Computed values

| Formula | Space group | System | Theory | Result |
|---|---|---|---|---|
| V₃OF₁₁ | P-1 | - | r²SCAN+U+rVV10 | theoretical density 3.45 g/cm³ |
| In4AsP3 | Amm2 | (001) surface, ending in half a plane of In over AsP and, on the other side, ending in half a plane of In over 2 P | r²SCAN+rVV10 | averaged surface energy E_surf 1.02 J/m^2; average tensile surface stress (τ11 + τ22)/2 0.2 N/m |
| MgCd4S2Se3 | R3m | - | r2SCAN | formation energy -0.9 eV/atom |
| Cu₂ZrYGe₂ | P-6m2 | - | r2SCAN | lowest optical phonon frequency at Γ (imaginary shown as negative) 111.9 cm⁻¹ |
| SnCaB₂S₆ | R-3 | - | r2SCAN | number of electrons in occupied 5s states per Sn atom 1.2; occupied Sn 5s band centre relative to the VBM -7.90 eV; number of electrons in occupied 5p states per Sn atom 1.9; number of electrons in occupied 2p states per B atom 2.3; number of electrons in occupied 3p states per S atom 4.6; occupied S 3p band centre relative to the VBM -2.40 eV |
| Sn₂AuPd₂ | P3m1 | - | r2SCAN | bulk elastic modulus 114 GPa |
| RuAgNaCl₆ | P-31c | - | r2SCAN | distance between the nearest ruthenium and chlorine atoms 2.35 Å; distance between the nearest sodium and chlorine atoms 2.72 Å; distance between the nearest silver and chlorine atoms 2.74 Å |
| C9H8O2S | P21 | - | r²SCAN+rVV10 | hole effective mass along b 2.1 m_e; hole effective mass at 5° from the c axis 8.5 m_e; hole effective mass at 5° from the normal to the bc plane 21 m_e |